Computed values

Ru6PtNi2 in P-3m1, at 6 GPa
functional: DFT-LDA
electronic density of states near the Fermi level (within about 0.2 eV): 1.202 states/eV per atom

hexagonal HfCu$_2$Al in P6$_3$/mmc, no. 194
functional: r2SCAN-L
electronic density of states near the Fermi level (within about 0.2 eV): 0.331 states/eV per atom